[DFT-r2SCAN] LaPd5 (P6/mmm): vibrational entropy S_vib at T = 50 K = 43.2 J/(mol K), vibrational entropy S_vib at T = 100 K = 107.4 J/(mol K), vibrational entropy S_vib at T = 200 K = 196.2 J/(mol K), vibrational entropy S_vib at T = 298 K = 252.6 J/(mol K), vibrational entropy S_vib at T = 600 K = 355.2 J/(mol K), vibrational entropy S_vib at T = 1000 K = 431.4 J/(mol K)
[r²SCAN+U] CoGeRuO6 (P-31c): vibrational entropy S_vib at T = 50 K = 6.3 J/(mol K), vibrational entropy S_vib at T = 100 K = 29.7 J/(mol K), vibrational entropy S_vib at T = 200 K = 91.8 J/(mol K), vibrational entropy S_vib at T = 298 K = 150.3 J/(mol K), vibrational entropy S_vib at T = 600 K = 282.6 J/(mol K), vibrational entropy S_vib at T = 1000 K = 391.5 J/(mol K)
[DFT-r2SCAN] Y(SeO4)F (C2/m): vibrational entropy S_vib at T = 50 K = 12.6 J/(mol K), vibrational entropy S_vib at T = 100 K = 43.4 J/(mol K), vibrational entropy S_vib at T = 200 K = 102.9 J/(mol K), vibrational entropy S_vib at T = 298 K = 151.2 J/(mol K), vibrational entropy S_vib at T = 600 K = 253.4 J/(mol K), vibrational entropy S_vib at T = 1000 K = 337.4 J/(mol K)
[DFT-r2SCAN] Mn6Si2B (P-62m): vibrational entropy S_vib at T = 50 K = 7.2 J/(mol K), vibrational entropy S_vib at T = 100 K = 42.3 J/(mol K), vibrational entropy S_vib at T = 200 K = 130.5 J/(mol K), vibrational entropy S_vib at T = 298 K = 202.5 J/(mol K), vibrational entropy S_vib at T = 600 K = 347.4 J/(mol K), vibrational entropy S_vib at T = 1000 K = 459.0 J/(mol K)
[DFT-r2SCAN] Sc6Co16Si7 (Fm-3m): vibrational entropy S_vib at T = 50 K = 23 J/(mol K), vibrational entropy S_vib at T = 100 K = 151 J/(mol K), vibrational entropy S_vib at T = 200 K = 464 J/(mol K), vibrational entropy S_vib at T = 298 K = 705 J/(mol K), vibrational entropy S_vib at T = 600 K = 1180 J/(mol K), vibrational entropy S_vib at T = 1000 K = 1543 J/(mol K)
[DFT-r2SCAN] Sm2O2Se (P-3m1): vibrational entropy S_vib at T = 50 K = 11.0 J/(mol K), vibrational entropy S_vib at T = 100 K = 41.0 J/(mol K), vibrational entropy S_vib at T = 200 K = 95.5 J/(mol K), vibrational entropy S_vib at T = 298 K = 136.5 J/(mol K), vibrational entropy S_vib at T = 600 K = 217.0 J/(mol K), vibrational entropy S_vib at T = 1000 K = 279.5 J/(mol K)
[DFT-r2SCAN] rhombohedral europium oxyfluoride (EuOF): vibrational entropy S_vib at T = 50 K = 4.2 J/(mol K), vibrational entropy S_vib at T = 100 K = 18.0 J/(mol K), vibrational entropy S_vib at T = 200 K = 47.7 J/(mol K), vibrational entropy S_vib at T = 298 K = 71.4 J/(mol K), vibrational entropy S_vib at T = 600 K = 119.4 J/(mol K), vibrational entropy S_vib at T = 1000 K = 156.6 J/(mol K)
[DFT-r2SCAN] Cu3ZnCr8Se16 (R3m): vibrational entropy S_vib at T = 50 K = 81 J/(mol K), vibrational entropy S_vib at T = 100 K = 294 J/(mol K), vibrational entropy S_vib at T = 200 K = 661 J/(mol K), vibrational entropy S_vib at T = 298 K = 916 J/(mol K), vibrational entropy S_vib at T = 600 K = 1386 J/(mol K), vibrational entropy S_vib at T = 1000 K = 1739 J/(mol K)
[DFT-r2SCAN] ordered Cd0.8Zn0.2S (R3m): vibrational entropy S_vib at T = 50 K = 11.8 J/(mol K), vibrational entropy S_vib at T = 100 K = 27.6 J/(mol K), vibrational entropy S_vib at T = 200 K = 52.8 J/(mol K), vibrational entropy S_vib at T = 298 K = 70.6 J/(mol K), vibrational entropy S_vib at T = 600 K = 104.0 J/(mol K), vibrational entropy S_vib at T = 1000 K = 129.2 J/(mol K)
[r²SCAN+rVV10] ordered GeTe0.5Se0.5 (Pmc21): vibrational entropy S_vib at T = 50 K = 14.0 J/(mol K), vibrational entropy S_vib at T = 100 K = 36.8 J/(mol K), vibrational entropy S_vib at T = 200 K = 67.4 J/(mol K), vibrational entropy S_vib at T = 298 K = 86.4 J/(mol K), vibrational entropy S_vib at T = 600 K = 120.8 J/(mol K), vibrational entropy S_vib at T = 1000 K = 146.2 J/(mol K)
[r²SCAN+rVV10] Sb4Te3 (R-3m): vibrational entropy S_vib at T = 50 K = 68.6 J/(mol K), vibrational entropy S_vib at T = 100 K = 157.5 J/(mol K), vibrational entropy S_vib at T = 200 K = 268.1 J/(mol K), vibrational entropy S_vib at T = 298 K = 336.0 J/(mol K), vibrational entropy S_vib at T = 600 K = 457.1 J/(mol K), vibrational entropy S_vib at T = 1000 K = 546.0 J/(mol K)
[r²SCAN+rVV10] copper indium diselenide (CuInSe2) (P3m1): vibrational entropy S_vib at T = 50 K = 28.8 J/(mol K), vibrational entropy S_vib at T = 100 K = 68.4 J/(mol K), vibrational entropy S_vib at T = 200 K = 126.0 J/(mol K), vibrational entropy S_vib at T = 298 K = 163.2 J/(mol K), vibrational entropy S_vib at T = 600 K = 231.6 J/(mol K), vibrational entropy S_vib at T = 1000 K = 282.0 J/(mol K); vs measured: CuInSe2 (I-42d): standard entropy 163 J/(mol K) (298 K, EMF)